DFT results

| Formula | Space group | Case | Theory | Direction-averaged μe at 300 K [cm² V⁻¹ s⁻¹] | Electron mobility parallel to the applied stress at 300 K [cm² V⁻¹ s⁻¹] | μn (⊥ stress, avg., 300 K) [cm² V⁻¹ s⁻¹] | one-third of the trace of the hole mobility tensor at 300 K [cm² V⁻¹ s⁻¹] | 300 K mobility of holes in the loading direction [cm² V⁻¹ s⁻¹] | Average hole mobility perpendicular to the stress at 300 K [cm² V⁻¹ s⁻¹] |
|---|---|---|---|---|---|---|---|---|---|
| InAl2N3 | P3m1 | -3% uniaxial strain along [0001] | PBEsol on HSE06 bands+SOC | 801.6 | 826.2 | 789.4 | 30.81 | 1.294 | 45.57 |